First-principles data

compound & symmetry & method & remark & result \\
\hline
Lu2Si2Se7 & C2/m & DFT (PBEsol) & doubtful & mean electronic relative permittivity 8.759; long-wavelength refractive index (mean over directions) 2.960 \\
Cmcm SrSn(010) on Aea2 Si2CN4(100) & - & r2SCAN+rVV10 & - & shortest distance across 2.74 Å; interface dipole -0.58 eV \\